Computed values

Formula & Space group & Theory & Unit cell volume [Å³] & Number of formula units Z \\
\hline
Na$_2$H$_4$O$_2$BrI & Pmm2 & DFT-PBEsol & 171.0 & 1 \\